DFT results

r2SCAN gives cubic SrScAl4 (space group F-43m, cubic) a zz component of the Sr electric-field-gradient tensor in its principal axis system of 0.00 ×10²¹ V/m², a zz component of the Sc electric-field-gradient tensor in its principal axis system of 0.00 ×10²¹ V/m², a zz component of the Al electric-field-gradient tensor in its principal axis system of 0.72 ×10²¹ V/m², an Al-site field-gradient asymmetry parameter of 0.00, a magnitude of the Al quadrupole coupling constant of 2.55 MHz and a frequency of the uppermost Al NQR line of 0.765 MHz. r2SCAN gives Hf2TiNi2Pd2As4 (space group Pm) a zz component of the Ti electric-field-gradient tensor in its principal axis system of -0.76 ×10²¹ V/m², a Ti-site field-gradient asymmetry parameter of 0.99, a magnitude of the Ti quadrupole coupling constant of 4.52 MHz and a frequency of the uppermost Ti NQR line of 0.867 MHz. r2SCAN gives hexagonal ScNi3Al2 (space group P6/mmm, hexagonal) a zz component of the Sc electric-field-gradient tensor in its principal axis system of 1.37 ×10²¹ V/m², a Sc-site field-gradient asymmetry parameter of 0.00, a magnitude of the Sc quadrupole coupling constant of 7.27 MHz, a frequency of the uppermost Sc NQR line of 1.56 MHz, a zz component of the Ni electric-field-gradient tensor in its principal axis system of 1.82 ×10²¹ V/m² and a Ni-site field-gradient asymmetry parameter of 0.66. r²SCAN+rVV10 gives C20H12N4NiS8 (space group P-1) a zz component of the Ni electric-field-gradient tensor in its principal axis system of -9.45 ×10²¹ V/m², a Ni-site field-gradient asymmetry parameter of 0.52, a magnitude of the Ni quadrupole coupling constant of 37.0 MHz and a frequency of the uppermost Ni NQR line of 19.3 MHz. r2SCAN gives monoclinic LaAuSi3 (space group P2/m, monoclinic) a zz component of the La electric-field-gradient tensor in its principal axis system of 1.65 ×10²¹ V/m², a La-site field-gradient asymmetry parameter of 0.56, a magnitude of the La quadrupole coupling constant of 8.23 MHz and a frequency of the uppermost La NQR line of 1.71 MHz. r²SCAN+rVV10 gives rhombohedral MnPt3Te8 (space group R-3m, rhombohedral) a zz component of the Mn electric-field-gradient tensor in its principal axis system of 1.40 ×10²¹ V/m², a Mn-site field-gradient asymmetry parameter of 0.00, a magnitude of the Mn quadrupole coupling constant of 11.1 MHz and a frequency of the uppermost Mn NQR line of 3.34 MHz. r2SCAN predicts that orthorhombic CuZnO(AsO4) (space group Pnnm, orthorhombic) has a zz component of the Cu electric-field-gradient tensor in its principal axis system of -20.7 ×10²¹ V/m², a Cu-site field-gradient asymmetry parameter of 0.25, a magnitude of the Cu quadrupole coupling constant of 110 MHz, a frequency of the uppermost Cu NQR line of 55.7 MHz, a zz component of the Zn electric-field-gradient tensor in its principal axis system of 4.14 ×10²¹ V/m² and a Zn-site field-gradient asymmetry parameter of 0.63. r²SCAN+U predicts that triclinic Li9V5Si2O16 (space group P-1, triclinic) has a zz component of the Si electric-field-gradient tensor in its principal axis system of 0.59 ×10²¹ V/m² and a Si-site field-gradient asymmetry parameter of 0.60.